Compound; Symmetry; Functional; Result
Co2CaP2; I4/mmm, tetragonal; r²SCAN; volume of the conventional unit cell (10 atoms) 140.6 Å³
Sc2Ag3; I4/mmm; r²SCAN; unit cell volume (Z = 2) 191.5 Å³
CdBaO2; P3121, trigonal; CAM-B3LYP; "unit cell volume 237.1 Å³; number of formula units Z 3; volume per atom 19.76 Å³"
Sc2Ge2O7; Fd-3m; r²SCAN; unit cell volume (88 atoms) 888.8 Å³